Computed values

- L12 Fe$_3$Pd: EAM (force field) unit cell volume 50.71 Å³, number of formula units Z 1
- hexagonal elemental antimony (Sb) [P6/mmm, No. 191]: DFT (r2SCAN) unit cell volume 28.70 Å³, number of atoms in the cell 1
- monoclinic TaNbGe$_2$Si$_2$ [C2/m, No. 12]: optB88-vdW unit cell volume (12 atoms) 192.4 Å³, volume per atom 16.03 Å³
- TaGe2 [P6222]: DFT (r2SCAN) unit cell volume 144.2 Å³, number of formula units Z 3, volume per atom 16.03 Å³
- cubic HfCoNiIn [F$\bar{4}$3m, No. 216]: BEEF-vdW unit cell volume (Z = 4) 249.0 Å³
- orthorhombic Ca$_3$Ni$_3$In [Pnma, No. 62]: DFT (PBE) unit cell volume 597.0 Å³, number of atoms in the cell 28, volume per atom 21.32 Å³
- rock-salt BaTe [Fm-3m]: BEEF-vdW unit cell volume (8 atoms) 360.6 Å³, volume per atom 45.08 Å³
- monoclinic InAu$_2$SbBi$_2$ [Cm, No. 8]: HSEsol unit cell volume (Z = 2) 313.5 Å³
- tetragonal lithium monoarsenide (LiAs) [P4/mmm, No. 123]: DFT (LDA) unit cell volume (Z = 1) 30.70 Å³, volume per atom 15.35 Å³
- orthorhombic YNbCoAu [Amm2, No. 38]: DFT (r2SCAN) unit cell volume (Z = 2) 150.3 Å³
- tetragonal PtAu$_2$Al [I4/mcm, No. 140]: MACE-MPA-0 (machine-learned potential) unit cell volume (Z = 4) 261.6 Å³
- rhombohedral Y$_6$WO$_{12}$ [R$\bar{3}$, No. 148]: hybrid DFT (HSE06) unit cell volume (hexagonal axes) 765.5 Å³, number of atoms in the cell 57
- cubic magnesium telluride (MgTe) [Fm$\bar{3}$m, No. 225]: DFT (PBE) unit cell volume 213.3 Å³, number of atoms in the cell 8, volume per atom 26.66 Å³
- tetragonal YPd$_9$Ag$_2$ [P4/mmm, No. 123]: DFT (r2SCAN) unit cell volume (Z = 1) 192.5 Å³
- triclinic Ba$_4$Hg$_2$AsP$_3$ [P1, No. 1]: SevenNet-0 (machine-learned potential) (remark: doubtful: it relaxed to a cell whose proportions differ from the given one's by over 8%) unit cell volume 656.5 Å³, number of formula units Z 2, volume per atom 32.83 Å³
- tetragonal strontium tungsten oxide: PET-MAD-S 1.6 (machine-learned potential) unit cell volume (24 atoms) 351.2 Å³